DFT results

Q: What does r²SCAN give for Mn6AlGe in P4/mmm?
A: The r²SCAN-calculated μ_0M_s is 0.34 T.

Task: estimate the r²SCAN result for Mn3CuPo4 in P-42m.
Answer: r²SCAN-calculated μ_0M_s 0.19 T